First-principles data

* Sr₂ZnPBi (P2₁/m): optB86b-vdW calculated smallest direct gap 0.229 eV